Calculated properties

Crystal, Symmetry, Functional, Result
cubic La12Ni6Sn, "Im-3, cubic", r²SCAN, E_hull 0.0 meV per atom; cohesive energy (E_coh) 4.44 eV/atom; electronic DOS g(EF) 1.09 per eV per atom; band-structure Sommerfeld coefficient γ_band 49.0 mJ/(mol K²); mass density 6.63 g/cm3; ΔHf (incl. SOC) -0.322 eV/atom
Sc4C2P, Cmcm, r²SCAN, E_hull 0.0 meV per atom; cohesive energy (E_coh) 5.94 eV/atom; electronic DOS g(EF) 0.16 per eV per atom; band-structure Sommerfeld coefficient γ_band 2.59 mJ/(mol K²); mass density 3.55 g/cm3
BaIrSi2, C2221, r²SCAN, E_hull 26 meV per atom; cohesive energy (E_coh) 5.37 eV/atom; electronic DOS g(EF) 0.38 per eV per atom; band-structure Sommerfeld coefficient γ_band 3.56 mJ/(mol K²); mass density 7.85 g/cm3; ΔHf (incl. SOC) -0.735 eV/atom
tetragonal ordered LaTe0.8S0.2, "I4/mmm, tetragonal", r2SCAN+rVV10, E_hull 47 meV per atom; cohesive energy (E_coh) 5.34 eV/atom; electronic DOS g(EF) 0.58 per eV per atom; band-structure Sommerfeld coefficient γ_band 2.74 mJ/(mol K²); mass density 6.40 g/cm3; ΔHf (incl. SOC) -1.915 eV/atom
orthorhombic Fe2MnAl, "Immm, orthorhombic", r²SCAN, E_hull 75 meV per atom; cohesive energy (E_coh) 4.15 eV/atom; electronic DOS g(EF) 0.59 per eV per atom; band-structure Sommerfeld coefficient γ_band 5.60 mJ/(mol K²); mass density 6.37 g/cm3
hexagonal Zr6CoSe2, "P-62m, hexagonal", r²SCAN, E_hull 12 meV per atom; cohesive energy (E_coh) 5.65 eV/atom; electronic DOS g(EF) 0.54 per eV per atom; band-structure Sommerfeld coefficient γ_band 11.43 mJ/(mol K²); mass density 7.29 g/cm3
cubic Hf6Sn2C, "Fm-3m, cubic", r²SCAN, E_hull 93 meV per atom; cohesive energy (E_coh) 6.25 eV/atom; electronic DOS g(EF) 0.11 per eV per atom; band-structure Sommerfeld coefficient γ_band 2.34 mJ/(mol K²); mass density 12.39 g/cm3; ΔHf (incl. SOC) -0.437 eV/atom
orthorhombic Ba3Ag2Au3, "Cmcm, orthorhombic", r²SCAN, E_hull 16 meV per atom; cohesive energy (E_coh) 3.38 eV/atom; electronic DOS g(EF) 0.41 per eV per atom; band-structure Sommerfeld coefficient γ_band 7.68 mJ/(mol K²); mass density 8.38 g/cm3; ΔHf (incl. SOC) -0.609 eV/atom